Hf3C2O [C2/m, No. 12] | r²SCAN+rVV10 | cell volume V: 293.0 Å³ | number of atoms in the cell: 24 | volume per atom: 12.21 Å³
La6Cd3In [Pmm2] | PET-MAD-S 1.6 (machine-learned potential) | volume of the conventional unit cell (Z = 1): 307.0 Å³
SrLa3Mn4Sn4 [P4/nmm, No. 129] | DFT-r2SCAN | cell volume (24 atoms): 644.6 Å³
MgCdPbSiPAs3 [P1, No. 1] | LAK | cell volume: 215.4 Å³ | number of atoms in the cell: 8
Nb4Ta3Mo2 [P-3m1, No. 164] | MACE-MPA-0 (machine-learned potential) | unit-cell volume: 158.5 Å³ | number of formula units Z: 1
AgCu2Al3In [Amm2] | PET-OMAD-S (machine-learned potential) | unit cell volume (Z = 4): 440.2 Å³
Zn2PbSe4 [I-42m, No. 121] | DFT-PBEsol | cell volume: 352.4 Å³ | number of formula units Z: 2 | volume per atom: 25.17 Å³
Hf2ZrSe4Te2 [C2/m, No. 12] | PBE+D3(BJ) | unit-cell volume: 466.7 Å³ | number of formula units Z: 2 | volume per atom: 25.93 Å³
Sn5Bi3 [R3m, No. 160] | DFT-PBE | unit cell volume (hexagonal axes): 754.7 Å³ | number of atoms in the cell: 24
oP10-iron tetraboride | MACE-MPA-0 (machine-learned potential) | cell volume (Z = 2): 70.39 Å³ | volume per atom: 7.039 Å³
PtAgF6 [P-31c, No. 163] | DFT-PBEsol | conventional cell volume: 217.5 Å³ | number of formula units Z: 2
TiW2 [I4/mmm, No. 139] | DFT-r2SCAN | unit cell volume (Z = 2): 95.58 Å³